First-principles data

A H(i) center in NaAu(IO3)4 (P1) (equilibrated with the crystal's decomposition phases) was studied in r²SCAN with HSE06 band edges, where its defect formation energy at the valence band maximum (q = +1) equals -1.55 eV and its defect formation energy at the valence band maximum (q = -1) equals 4.24 eV.
Within DFT-PBEsol, dolomite CaMgC2O6 (uniaxial ε_[11-20] = +1.6%, ε⊥ = 0) is found to have a calculated band-gap energy of 5.06 eV.